Simulation summary

Sc3Pd5Zn (P63/mcm) by DFT-r2SCAN => colour CIELAB (L*) 71, colour CIELAB (a*) 2, colour CIELAB (b*) 1, colour CIELAB (C*) 2
YPd9In2 (P4/mmm) by DFT-r2SCAN => colour CIELAB (L*) 82, colour CIELAB (a*) -5, colour CIELAB (b*) 1, colour CIELAB (C*) 5
MgIrIn2 (Cmcm) by DFT-r2SCAN => colour CIELAB (L*) 77, colour CIELAB (a*) 0.00, colour CIELAB (b*) 5, colour CIELAB (C*) 5
V2CoB2 (P4/mbm) by DFT-r2SCAN => colour CIELAB (L*) 78, colour CIELAB (a*) 1, colour CIELAB (b*) 1, colour CIELAB (C*) 2
LaAu4In (F-43m) by DFT-r2SCAN => colour CIELAB (L*) 82, colour CIELAB (a*) 3, colour CIELAB (b*) 1, colour CIELAB (C*) 3
UFeGa (P-62m) by DFT-r2SCAN => colour CIELAB (L*) 81, colour CIELAB (a*) 0.00, colour CIELAB (b*) 4, colour CIELAB (C*) 4
MgIrSi2 (Cmcm) by DFT-r2SCAN => colour CIELAB (L*) 70, colour CIELAB (a*) 2, colour CIELAB (b*) -7, colour CIELAB (C*) 7
Rh4AgZnGa2 (P4/mmm) by DFT-r2SCAN => colour CIELAB (L*) 78, colour CIELAB (a*) -1, colour CIELAB (b*) 2, colour CIELAB (C*) 2